Simulation summary

Q: What does HSE06+SOC give for the GaSb–Al₀.₂₅Ga₀.₇₅As₀.₂₅Sb₀.₇₅ heterointerface (substrate: InAs(001))?
A: The conduction band step from the first layer to the second layer is -0.074 eV, the valence band step from the second layer to the first layer is 0.193 eV, the calculated band gap Eg of the first layer is 0.610 eV and the calculated band gap Eg of the second layer is 0.729 eV.

Task: estimate the HSE06+SOC result for the InP–InP₀.₆₈₇₅As₀.₃₁₂₅ heterointerface (substrate: InP(110)).
Answer: conduction band step from the first layer to the second layer -0.109 eV, valence band step from the second layer to the first layer -0.232 eV, calculated band gap Eg of the first layer 1.384 eV and calculated band gap Eg of the second layer 1.043 eV

Task: estimate the HSE06+SOC result for the InP–Al₀.₁₈₇₅In₀.₈₁₂₅As heterointerface (substrate: InP(001)).
Answer: conduction band step from the first layer to the second layer -0.204 eV, valence band step from the second layer to the first layer -0.429 eV, calculated band gap Eg of the first layer 1.384 eV and calculated band gap Eg of the second layer 0.751 eV

Task: estimate the HSE06+SOC result for GaAs0.5625Sb0.4375/InP on InP(001).
Answer: conduction band step from the first layer to the second layer -0.094 eV, valence band step from the second layer to the first layer 0.787 eV, calculated band gap Eg of the first layer 0.690 eV and calculated band gap Eg of the second layer 1.384 eV

Q: What does a dielectric-dependent hybrid+SOC give for the β-Ga0.5Al1.5O3–β-Al1.25In0.25Ga0.5O3 heterointerface (substrate: β-Ga0.5Al1.5O3(010))?
A: The conduction band step from the first layer to the second layer is -0.888 eV, the calculated band gap Eg of the first layer is 7.064 eV and the calculated band gap Eg of the second layer is 6.192 eV.

Q: What does HSE06+SOC give for In0.1875Al0.125Ga0.6875Sb/In0.8125Ga0.1875As0.4375Sb0.5625 on AlSb(001)?
A: The conduction band step from the first layer to the second layer is -0.578 eV, the valence band step from the second layer to the first layer is 0.103 eV, the calculated band gap Eg of the first layer is 0.576 eV and the calculated band gap Eg of the second layer is 0.101 eV.

Q: What does a dielectric-dependent hybrid+SOC give for the Ag₀.₅Na₀.₅TaO₃–NaTaO₃ heterointerface (substrate: SrTiO₃(001)) (remark: this method failed a lab check: barrier for electrons)?
A: The conduction band step from the first layer to the second layer is 0.116 eV.

Task: estimate the HSE06+SOC result for the AlSb₀.₆₂₅As₀.₃₇₅–CdSe heterointerface (substrate: ZnTe(110)) (remark: this method failed a lab check: barrier for electrons).
Answer: conduction band step from the first layer to the second layer -1.14 eV

Q: What does HSE06+SOC give for the Al₀.₈₁₂₅Ga₀.₁₈₇₅As₀.₉₃₇₅Sb₀.₀₆₂₅–GaAs heterointerface (substrate: GaAs(001))?
A: The conduction band step from the first layer to the second layer is -0.158 eV, the valence band step from the second layer to the first layer is -0.315 eV, the calculated band gap Eg of the first layer is 1.777 eV and the calculated band gap Eg of the second layer is 1.304 eV.

Task: estimate the a dielectric-dependent hybrid+SOC result for the β-Al1.25In0.5Ga0.25O3–β-Ga1.75In0.25O3 heterointerface (substrate: β-Ga1.75In0.25O3(010)).
Answer: conduction band step from the first layer to the second layer -0.653 eV, calculated band gap Eg of the first layer 5.499 eV and calculated band gap Eg of the second layer 4.747 eV

Q: What does HSE06+SOC give for the In₀.₃₇₅Al₀.₅Ga₀.₁₂₅P–Ga₀.₆₂₅In₀.₃₇₅P heterointerface (substrate: GaAs₀.₅P₀.₅(001))?
A: The conduction band step from the first layer to the second layer is 0.225 eV, the valence band step from the second layer to the first layer is -0.273 eV, the calculated band gap Eg of the first layer is 2.150 eV and the calculated band gap Eg of the second layer is 2.102 eV.

Q: What does HSE06+SOC give for Si0.40625Ge0.5625Sn0.03125/Ge on Ge(001)?
A: The conduction band step from the first layer to the second layer is 0.192 eV, the valence band step from the second layer to the first layer is -0.229 eV, the calculated band gap Eg of the first layer is 0.753 eV and the calculated band gap Eg of the second layer is 0.716 eV.

Task: estimate the HSE06+SOC result for the Mg₀.₁₈₇₅Zn₀.₈₁₂₅Se–Mg₀.₇₅Cd₀.₂₅S heterointerface (substrate: InP(001)).
Answer: conduction band step from the first layer to the second layer 0.225 eV, valence band step from the second layer to the first layer 1.040 eV, calculated band gap Eg of the first layer 2.266 eV and calculated band gap Eg of the second layer 3.531 eV

Task: estimate the HSE06+SOC result for the InP₀.₃₁₂₅As₀.₆₈₇₅–GaSb₀.₇₅As₀.₂₅ heterointerface (substrate: AlP₀.₀₆₂₅Sb₀.₉₃₇₅(001)).
Answer: conduction band step from the first layer to the second layer 0.420 eV, valence band step from the second layer to the first layer -0.577 eV, calculated band gap Eg of the first layer 0.451 eV and calculated band gap Eg of the second layer 0.294 eV

Task: estimate the HSE06+SOC result for the Ga₀.₆₈₇₅In₀.₃₁₂₅P–Ga₀.₅In₀.₅P heterointerface (substrate: GaAs(001)).
Answer: conduction band step from the first layer to the second layer -0.089 eV, valence band step from the second layer to the first layer 0.069 eV, calculated band gap Eg of the first layer 1.960 eV and calculated band gap Eg of the second layer 1.940 eV

Task: estimate the HSE06+SOC result for In0.0625Ga0.9375Sb/Al0.0625Ga0.9375Sb on GaSb(001).
Answer: conduction band step from the first layer to the second layer 0.0892 eV, valence band step from the second layer to the first layer 0.0514 eV, calculated band gap Eg of the first layer 0.499 eV and calculated band gap Eg of the second layer 0.640 eV

Q: What does HSE06+SOC give for the AlP₀.₁₈₇₅As₀.₈₁₂₅–Ga₀.₄₃₇₅Al₀.₅₆₂₅As heterointerface (substrate: GaAs(001))?
A: The conduction band step from the first layer to the second layer is 0.326 eV, the valence band step from the second layer to the first layer is -0.329 eV, the calculated band gap Eg of the first layer is 1.959 eV and the calculated band gap Eg of the second layer is 1.956 eV.

Task: estimate the HSE06+SOC result for the InSb0.5625As0.4375–Ga0.3125In0.6875Sb heterointerface (substrate: Ga0.3125In0.6875Sb(001)) (remark: a layer has next to no gap).
Answer: conduction band step from the first layer to the second layer 0.323 eV, valence band step from the second layer to the first layer -0.163 eV, calculated band gap Eg of the first layer -0.0634 eV and calculated band gap Eg of the second layer 0.0965 eV

Task: estimate the a dielectric-dependent hybrid+SOC result for β-Al0.75Ga1.25O3/β-Al0.5In0.5GaO3 on β-Ga2O3(001).
Answer: conduction band step from the first layer to the second layer -0.661 eV, calculated band gap Eg of the first layer 5.714 eV and calculated band gap Eg of the second layer 4.815 eV

Task: estimate the a dielectric-dependent hybrid+SOC result for the Pb₀.₅Sr₀.₅ZrO₃–SrSnO₃ heterointerface (substrate: SrSnO₃(001)) (remark: this method failed a lab check: barrier for electrons).
Answer: conduction band step from the first layer to the second layer -1.376 eV

Task: estimate the HSE06+SOC result for the MgTe₀.₁₂₅S₀.₈₇₅–Mg₀.₄₃₇₅Hg₀.₅₆₂₅S heterointerface (substrate: GaAs(001)).
Answer: conduction band step from the first layer to the second layer -1.619 eV, valence band step from the second layer to the first layer -0.025 eV, calculated band gap Eg of the first layer 3.401 eV and calculated band gap Eg of the second layer 1.757 eV

Task: estimate the HSE06+SOC result for the AlN–Al₀.₈₇₅In₀.₁₂₅N heterointerface (substrate: GaN(0001)).
Answer: conduction band step from the first layer to the second layer -0.749 eV, calculated band gap Eg of the first layer 5.08 eV and calculated band gap Eg of the second layer 4.34 eV

Measurements on the interface of AlP with GaP (zincblende) find a valence band offset of 0.55 eV (GaP's edge is the higher).
Task: estimate the HSE06+SOC result for the GaP–AlP heterointerface (substrate: Al₀.₀₆₂₅Ga₀.₉₃₇₅P(001)).
Answer: conduction band step from the first layer to the second layer -0.605 eV, valence band step from the second layer to the first layer 0.600 eV, calculated band gap Eg of the first layer 2.213 eV and calculated band gap Eg of the second layer 2.208 eV

Task: estimate the HSE06+SOC result for the GaP₀.₄₃₇₅As₀.₅₆₂₅–In₀.₀₆₂₅Al₀.₈₁₂₅Ga₀.₁₂₅P heterointerface (substrate: GaP(001)).
Answer: conduction band step from the first layer to the second layer -0.479 eV, valence band step from the second layer to the first layer 0.877 eV, calculated band gap Eg of the first layer 1.764 eV and calculated band gap Eg of the second layer 2.162 eV

Q: What does a dielectric-dependent hybrid+SOC give for the β-Ga1.75Al0.25O3–β-AlGa0.75In0.25O3 heterointerface (substrate: β-AlGa0.75In0.25O3(001))?
A: The conduction band step from the first layer to the second layer is 0.313 eV, the calculated band gap Eg of the first layer is 5.295 eV and the calculated band gap Eg of the second layer is 5.753 eV.

Q: What does HSE06+SOC give for Al0.125Ga0.875As0.625P0.375/GaAs on GaAs(001)?
A: The conduction band step from the first layer to the second layer is -0.254 eV, the valence band step from the second layer to the first layer is -0.176 eV, the calculated band gap Eg of the first layer is 1.734 eV and the calculated band gap Eg of the second layer is 1.304 eV.

Q: What does HSE06+SOC give for the Sn0.125Si0.875–Ge0.40625Si0.59375 heterointerface (substrate: Sn0.125Si0.875(001))?
A: The conduction band step from the first layer to the second layer is 0.056 eV, the valence band step from the second layer to the first layer is -0.038 eV, the calculated band gap Eg of the first layer is 0.829 eV and the calculated band gap Eg of the second layer is 0.847 eV.

Task: estimate the HSE06+SOC result for the GaSb₀.₆₈₇₅As₀.₃₁₂₅–Al₀.₈₁₂₅Ga₀.₁₈₇₅As₀.₄₃₇₅Sb₀.₅₆₂₅ heterointerface (substrate: GaSb(001)).
Answer: conduction band step from the first layer to the second layer 0.504 eV, valence band step from the second layer to the first layer 0.431 eV, calculated band gap Eg of the first layer 0.300 eV and calculated band gap Eg of the second layer 1.24 eV

Q: What does a dielectric-dependent hybrid+SOC give for the β-Ga₂O₃–β-AlGa₀.₅In₀.₅O₃ heterointerface (substrate: β-In₀.₂₅Ga₁.₇₅O₃(−201))?
A: The conduction band step from the first layer to the second layer is 0.440 eV, the calculated band gap Eg of the first layer is 4.80 eV and the calculated band gap Eg of the second layer is 5.12 eV.

Task: estimate the HSE06+SOC result for the GaSb–In₀.₁₂₅Ga₀.₈₇₅As₀.₀₆₂₅Sb₀.₉₃₇₅ heterointerface (substrate: GaSb(001)).
Answer: conduction band step from the first layer to the second layer -0.163 eV, valence band step from the second layer to the first layer -0.013 eV, calculated band gap Eg of the first layer 0.589 eV and calculated band gap Eg of the second layer 0.413 eV

Q: What does HSE06+SOC give for the In₀.₅Ga₀.₅P₀.₁₂₅Sb₀.₈₇₅–CdSe₀.₃₁₂₅S₀.₆₈₇₅ heterointerface (substrate: InAs(110)) (remark: this method failed a lab check: barrier for electrons)?
A: The conduction band step from the first layer to the second layer is -0.487 eV.

Q: What does HSE06+SOC give for the Zn₀.₇₅Mg₀.₂₅S₀.₁₂₅Se₀.₈₇₅–Hg₀.₆₈₇₅Zn₀.₃₁₂₅S₀.₇₅Se₀.₂₅ heterointerface (substrate: Zn₀.₇₅Cd₀.₂₅Se(001))?
A: The conduction band step from the first layer to the second layer is -1.392 eV, the valence band step from the second layer to the first layer is -0.267 eV, the calculated band gap Eg of the first layer is 2.526 eV and the calculated band gap Eg of the second layer is 0.868 eV.